Crystal & Space group & Theory & Remark & Result \\
\hline
W$_2$AgPt & Pmm2 & EAM (force field) & - & volume of the conventional unit cell 68.12 Å³; number of atoms in the cell 4; volume per atom 17.03 Å³ \\
Na$_3$GaB$_4$O$_9$ & P2$_1$/m & DFT-r2SCAN & - & volume of the conventional unit cell (Z = 2) 362.1 Å³ \\
CaMg$_2$Sn$_2$ & I4/mmm & DFT-r2SCAN & - & volume of the conventional unit cell (Z = 2) 254.9 Å³ \\
VCo$_2$Ge & Fm-3m & DFT-PBE & - & volume of the conventional unit cell 192.1 Å³; number of atoms in the cell 16 \\
MgK$_2$ZnF$_6$ & Fm-3m & GAM & - & volume of the conventional unit cell (40 atoms) 547.6 Å³ \\
GaAl$_3$As$_3$Bi & Pmm2 & DFT-r2SCAN & - & volume of the conventional unit cell 199.5 Å³; number of formula units Z 1 \\
ScCuGa$_2$ & Cmcm & DFT-r2SCAN & - & volume of the conventional unit cell 253.8 Å³; number of atoms in the cell 16; volume per atom 15.86 Å³ \\
Ba$_4$Ge$_5$Si$_2$ & P2/m & DFT-r2SCAN & - & volume of the conventional unit cell (Z = 1) 311.1 Å³ \\
MoTaN$_2$ & P6$_3$/mmc & DFT-PBE & - & volume of the conventional unit cell 84.04 Å³; number of atoms in the cell 8 \\
FeNi$_7$ & P4/mmm & DFT-r2SCAN & - & volume of the conventional unit cell 85.36 Å³; number of formula units Z 1 \\
Hf$_2$Ti$_3$N$_5$ & R-3m & CHGNet 0.3.0 (machine-learned potential) & - & volume of the conventional unit cell (hexagonal axes) 313.6 Å³; number of formula units Z 3 \\
SiAsH & P3m1 & SevenNet-0+D3(BJ) (machine-learned potential) & - & volume of the conventional unit cell (3 atoms) 57.45 Å³; volume per atom 19.15 Å³ \\
BaPdGa & P213 & DFT-r2SCAN & - & volume of the conventional unit cell (Z = 4) 327.4 Å³ \\
Zr$_2$TeI$_2$ & P6$_3$/mmc & rev-vdW-DF2 & - & volume of the conventional unit cell (10 atoms) 279.8 Å³ \\
Cu3AsS3Se & Amm2 & DFT-PBEsol & - & volume of the conventional unit cell 593.5 Å³; number of formula units Z 4 \\
Sc8InGaAl2N12 & #2 & DFT-PBE & - & volume of the conventional unit cell 263.6 Å³; number of formula units Z 1; volume per atom 10.98 Å³ \\
praseodymium oxide chloride & P4/nmm & SevenNet-0 (machine-learned potential) & - & volume of the conventional unit cell (Z = 2) 116.4 Å³; volume per atom 19.40 Å³ \\
KMg(CO$_3$)(HCO$_3$) & P1 & PBE0 & - & volume of the conventional unit cell (11 atoms) 144.7 Å³ \\
Ba2CaS3 & Immm & DFT-r2SCAN & - & volume of the conventional unit cell 357.7 Å³; number of formula units Z 2 \\
ZnInGaTe$_4$ & I-4 & DFT-r2SCAN & - & volume of the conventional unit cell 453.6 Å³; number of formula units Z 2 \\
rutile nickelous fluoride & - & DFT-PBE & not the ground state & volume of the conventional unit cell (Z = 2) 69.18 Å³ \\
In3P2As & P3m1 & PET-OMAD-S+D3(BJ) (machine-learned potential) & - & volume of the conventional unit cell 153.3 Å³; number of atoms in the cell 6 \\
KTlIn2Cl4 & P2/m & PET-OMat-S (machine-learned potential) & - & volume of the conventional unit cell 270.6 Å³; number of formula units Z 1 \\
CaPt$_6$B$_3$ & P-3m1 & DFT-r2SCAN & - & volume of the conventional unit cell 314.2 Å³; number of formula units Z 2; volume per atom 15.71 Å³ \\